Simulation summary

* Ca2GeP2 (Cmc21): PET-MAD-S 1.6 (machine-learned potential) E_form -0.9 eV atom⁻¹
* ScYGe₂ (#26), neutral scandium-on-yttrium antisite, cell size N_atoms = 32: r2SCAN average outward displacement of the defect's nearest neighbors -0.050 Å, maximum atomic displacement in the host lattice 0.093 Å
* Hf₂CuBTe₂ (#156): r2SCAN incompressibility 100 GPa
* IrRhBaSi₂ (#119): r2SCAN D(E_F) with spin-orbit interaction 0.22 per eV per atom
* Zn₃Ag₄La₂ (#69): r2SCAN n(La 5d) per atom summed over filled states 2.8, La 5d-band center vs. E_F (occupied states) -1.98 eV, n(La 4f) per atom summed over filled states 0.1, La 4f-band center vs. E_F (occupied states) -2.11 eV, n(Ag 4d) per atom summed over filled states 9.8, Ag 4d-band center vs. E_F (occupied states) -5.05 eV
* HfLa₂Se₅ (#62), 600 K: r2SCAN lattice thermal conductivity along the a axis 0.61 W m-1 K-1, phonon thermal conductivity along b 0.96 W m-1 K-1, κ_ph ∥ c 0.79 W m-1 K-1
* TiNb3V8 (P3m1): r2SCAN mean Bader effective charge Q_B of Ti 1.19 e, mean Bader effective charge Q_B of Nb 0.30 e, mean Bader effective charge Q_B of V -0.26 e
* Zn₂TcTi₃ (#123): r2SCAN modulus of rigidity 72 GPa, elastic modulus (E) 185 GPa